Simulation summary

Within DFT (LDA), PbCaTi₂O₆ (I-42m) is found to have a volume of the unit cell of 226.7 Å³, a number of atoms in the cell of 20 and a volume per atom of 11.33 Å³.
Within MACE-MPA-0 (a learned potential that was trained on PBE), at its own relaxed structure and not DFT's, L12 Pd₃Sn is found to have a unit cell volume (4 atoms) of 66.80 Å³.
Within vdW-DF-cx, MoPt₂ (Immm) is found to have a unit-cell volume (6 atoms) of 90.02 Å³.
Mo₂S₃Se (P3m1) was studied in rev-vdW-DF2, where its conventional cell volume equals 111.3 Å³, its number of formula units Z equals 1 and its volume per atom equals 18.54 Å³.
Tl3NbTe4 (I-42m) was studied in r2SCAN+rVV10, where its conventional cell volume (Z = 2) equals 623.5 Å³ and its volume per atom equals 38.97 Å³.
Within PET-OMat-S (machine-learned potential), Cd3Zn2Te5 (I-4m2) is found to have a unit cell volume of 670.3 Å³ and a number of atoms in the cell of 20.
Pt2NiGe (Fmmm) was studied in PET-OMat-S (machine-learned potential), where its conventional cell volume (32 atoms) equals 455.9 Å³.
Pd₅Zn₆ (Immm) was studied in DFT (r2SCAN), where its volume of the unit cell (Z = 2) equals 323.0 Å³.
Within DFT (r2SCAN), Sr₂InO₃F (P4/nmm) is found to have a volume of the unit cell of 220.5 Å³ and a number of formula units Z of 2.
Li2B2S5 (Cmcm) was studied in DFT (r2SCAN), where its cell volume equals 715.0 Å³ and its number of formula units Z equals 4.
Within PET-MAD-S 1.6 (machine-learned potential), MgY₂Cd₄ (C2/m) is found to have a volume of the conventional unit cell of 336.3 Å³, a number of formula units Z of 2 and a volume per atom of 24.02 Å³.
KB₆ (Pm-3m) was studied in vdW-DF3-opt2, where its volume of the conventional unit cell equals 74.13 Å³, its number of atoms in the cell equals 7 and its volume per atom equals 10.59 Å³.
CsLaW₂O₈ (P4/nnc) was studied in DFT (r2SCAN), where its volume of the conventional unit cell (24 atoms) equals 417.4 Å³.
Within DFT (r2SCAN), HgTl3 (Pm-3m) is found to have a unit cell volume of 115.1 Å³ and a number of formula units Z of 1.
CsSm(SeO₃)₂ (C2/c) was studied in DFT (r2SCAN), where its unit-cell volume equals 702.8 Å³ and its number of atoms in the cell equals 40.
Within MACE-MPA-0 (machine-learned potential), HfTiNi2Ge4 (P4mm) is found to have a volume of the conventional unit cell (8 atoms) of 124.2 Å³.
CoNi₂Si₆ (I4/mmm) was studied in DFT (LDA), where its unit cell volume (18 atoms) equals 225.6 Å³.
Within r2SCAN+D4, LiAgSe (R-3m) is found to have a conventional cell volume (hexagonal axes, 36 atoms) of 716.8 Å³.
Within HISS, Ni₃Pb (Pm-3m) is found to have a unit cell volume (4 atoms) of 52.16 Å³.
Li₂InAlSe₄ (I-42m) was studied in DFT (r2SCAN), where its unit cell volume equals 391.1 Å³ and its number of atoms in the cell equals 16.
Within DFT (r2SCAN), Ti₂Ru (I4/mmm) is found to have a unit cell volume (Z = 2) of 91.02 Å³.
NbTe₄ (P4/mcc) was studied in DFT (LDA), where its cell volume (Z = 2) equals 275.7 Å³ and its volume per atom equals 27.57 Å³.
C₄H₁₄Cl₂N₂Pd (P2₁/c) was studied in r2SCAN+rVV10, where its volume of the conventional unit cell equals 446.2 Å³ and its number of atoms in the cell equals 46.
Within rev-vdW-DF2, PbSi₃C₃Sn (R3m) is found to have a conventional cell volume (hexagonal axes, 24 atoms) of 365.2 Å³.
Within DFT (PBE), CsYTi2O6 (P4/mmm) is found to have a volume of the unit cell of 124.8 Å³, a number of formula units Z of 1 and a volume per atom of 12.48 Å³.
Within DFT (r2SCAN), Na₂PuF₆ (Immm) is found to have a unit-cell volume of 243.9 Å³ and a number of atoms in the cell of 18.
Mg₂ZrTiN₄ (P2/m) was studied in DFT (PBEsol), where its cell volume V equals 84.17 Å³, its number of formula units Z equals 1 and its volume per atom equals 10.52 Å³.
LiCuInAlTe₃S (P1) was studied in DFT (PBEsol), where its unit cell volume (Z = 1) equals 213.3 Å³.
La₂O₂(O₂) (C2/m) was studied in hybrid DFT (HSE06), where its cell volume equals 184.8 Å³, its number of atoms in the cell equals 12 and its volume per atom equals 15.40 Å³.
Within MACE-MPA-0 (machine-learned potential), PdNi₂ (Immm) is found to have a cell volume V of 75.22 Å³ and a number of formula units Z of 2.
WRhPt₂ (Pmmn) was studied in DFT (r2SCAN), where its unit-cell volume (Z = 2) equals 118.5 Å³.
CsAgTe (P4/nmm) was studied in DFT (LDA), where its unit-cell volume (Z = 2) equals 193.7 Å³.